r²SCAN run on Co3 Ga4 Mn1 (space group P4/mmm) (remark: metallic, and in good metals electrons carry most of the heat) finished: electronic thermal conductivity by Wiedemann Franz at 300 K (PBEsol) = 67 W/(m K), bulk over shear modulus = 2.04, longitudinal sound speed = 5.28 km/s, transverse sound speed = 2.87 km/s, mean sound speed = 3.21 km/s, Debye temperature = 415 K, minimum lattice thermal conductivity = 1.2 W/(m K)
sX-LDA run on Bi1 Cu5 (space group C2/m) finished: calculated band gap = 0.00 eV
HSE run on Cr1 Pd1 Rb2 S4 (space group Fddd) finished: calculated least direct gap = 1.28 eV, calculated band gap with spin-orbit coupling = 1.13 eV
r²SCAN run on Fe2 Rh5 W1 (space group I4/mmm) finished: shear modulus = 129 GPa, Young's modulus = 332 GPa, Poisson ratio = 0.28, density = 12.3 g/cm³, hydrostatic bulk modulus = 255 GPa, universal anisotropy index = 0.49
r²SCAN run on O1 S7 Si4 (space group P1) finished: lowest optical phonon at the zone centre (negative if imaginary) = 60.14 cm⁻¹
r²SCAN run on Ga2 S2 Te1 (space group Cc) finished: electrons per atom (filled shells, Ga 4s) = 1.0, band centre from the valence band top (filled shells, Ga 4s) = -8.14 eV, electrons per atom (filled shells, Ga 4p) = 1.7, electrons per atom (filled shells, Te 5s) = 1.7, band centre from the valence band top (filled shells, Te 5s) = -10.81 eV, electrons per atom (filled shells, Te 5p) = 4.3
r²SCAN run on Bi2 F11 Zr1 (space group Ibam) finished: colour CIELAB (L*) = 22, colour CIELAB (a*) = 7, colour CIELAB (b*) = -5, colour CIELAB (C*) = 9
HSE run on β-Ga2O3 (space group C2/m), Zn on Ga's site next to Zn on Ga's site (remark: the host may rearrange around Zn_Ga–Zn_Ga(+1); shallow levels aren't counted) finished: highest stable charge = 1 e
r2SCAN+U run on Ag1 Cr3 O8 (space group C2/m), T/K = 600 finished: median speed (heat carriers along the worst direction) = 1.3 km/s, median lifetime (heat carriers along the worst direction) = 1.4 ps
r²SCAN run on Co1 Rh1 Ru1 V1 (space group Pmmm) finished: calculated band gap = 0.00 eV
HSE run on Bi3 In1 S6 (space group R3m) finished: calculated least direct gap = 1.46 eV, calculated band gap with spin-orbit coupling = 0.82 eV, calculated least direct gap with spin-orbit coupling = 0.82 eV
r²SCAN run on Ca1 La1 Pd6 (space group P4/mmm) finished: calculated band gap = 0.00 eV
r²SCAN run on Fe1 Mg1 Pt1 Rh1 (space group F-43m) finished: wavelength (dip in reflectance) = 510 nm, reflectance (dip in reflectance) = 52 %
r2SCAN+SOC run on Ba2 Ca1 Sr1 (space group Cmm2) finished: formation energy = 0.03 eV per atom
r2SCAN+U run on Cl4 Cr1 Na2 (space group P2_1/c) finished: vibrational free energy (50 K) = 28 meV/atom, vibrational free energy (100 K) = 24 meV/atom, vibrational free energy (200 K) = 3 meV/atom, vibrational free energy (298 K) = -29 meV/atom, vibrational free energy (600 K) = -170 meV/atom, vibrational free energy (1000 K) = -417 meV/atom
r²SCAN run on Ga3 Ir1 La2 Pt4 (space group P-4m2) finished: unscreened plasma energy of free electrons = 3.36 eV, least unscreened plasma energy over polarisations = 2.52 eV, lowest plasmon = 13.51 eV, plasmonic quality −ε1/ε2 at 633 nm = 0.34, sunlight absorbed by an opaque piece = 41 %, daylight through a 10 nm film = 30 %